Calculated properties

monoclinic Rb2CsAsBr6 in P21/c
functional: r2SCAN+rVV10
energy above the convex hull: 68 meV/atom
cohesive energy per atom: 2.82 eV/atom
calculated density: 3.80 g cm⁻³

MgMn$_6$(PO$_4$)$_6$ in P1, no. 1
functional: hybrid DFT (HSE06)
calculated E$_g$: 1.91 eV